compound, space group, functional, result
GaAl2BN4, Pm, PBE, volume of the unit cell (8 atoms) 77.48 Å³
Ni5Be3, P4/mmm, r²SCAN, volume of the unit cell (Z = 1) 72.88 Å³
KV4O8, I4/m, r²SCAN, volume of the unit cell 287.6 Å³; number of formula units Z 2
B₅PBi₂Sb₂, I-4m2, SCAN+rVV10, volume of the unit cell 349.7 Å³; number of formula units Z 2
InAlSb₂, Pmn2₁, PBEsol, volume of the unit cell 254.3 Å³; number of formula units Z 2; volume per atom 31.78 Å³
Zr₃WGe₃Si₅, P2, PET-OMAD-S (machine-learned potential), volume of the unit cell 191.1 Å³; number of formula units Z 1
Nb₃Ta, Fm-3m, r²SCAN+SOC, volume of the unit cell 288.3 Å³; number of formula units Z 4; volume per atom 18.02 Å³
K₂Mo₄O₁₁, R-3c, r²SCAN, "volume of the unit cell (hexagonal axes, Z = 6) 1226 Å³"
ordered K₀.₂₅Na₀.₇₅SnOF₃, Pmc2₁, HSE06, volume of the unit cell (48 atoms) 715.7 Å³
AlW5, C2/m, EAM (force field), volume of the unit cell 194.9 Å³; number of atoms in the cell 12
LaLuO₃ (lanthanum lutetium oxide), P3m1, MACE-MPA-0+D3(BJ) (machine-learned potential), volume of the unit cell (Z = 1) 71.62 Å³; volume per atom 14.32 Å³
SnTe (tin(II) telluride), I4/mmm, rVV10, volume of the unit cell (8 atoms) 278.0 Å³
Hf₂PNS, P2₁/m, r²SCAN+rVV10, volume of the unit cell 348.4 Å³; number of formula units Z 4; volume per atom 17.42 Å³
C10H8N2O2S, P-1, rVV10, volume of the unit cell (Z = 2) 469.5 Å³; volume per atom 10.21 Å³
Sc₂Se, P6₃mc, PBEsol, volume of the unit cell (Z = 2) 131.4 Å³; volume per atom 21.90 Å³
GeSiS3, P21/c, r²SCAN+rVV10, volume of the unit cell (Z = 4) 463.9 Å³; volume per atom 23.20 Å³
Zr₂CoGa, P2₁/m, r²SCAN+rVV10, volume of the unit cell (8 atoms) 142.1 Å³
Tl2HCl, P4/mmm, OFR2, volume of the unit cell (Z = 1) 110.1 Å³
Mg₂PdIn, P4/mmm, r²SCAN+rVV10, volume of the unit cell 73.28 Å³; number of atoms in the cell 4
stannite Cu2HgGeS4, I-42m, r²SCAN, volume of the unit cell (Z = 2) 318.2 Å³; volume per atom 19.89 Å³
Ti₂MoPd, P4/mmm, revTPSS, volume of the unit cell 61.68 Å³; number of formula units Z 1
YAuIn, P-62m, PBE, volume of the unit cell (9 atoms) 209.2 Å³
CsRbH₂I₄, I422, PBEsol, volume of the unit cell 620.3 Å³; number of formula units Z 2
Pb2SnZr3O9, Cmmm, MACE-MPA-0 (machine-learned potential), volume of the unit cell 445.8 Å³; number of atoms in the cell 30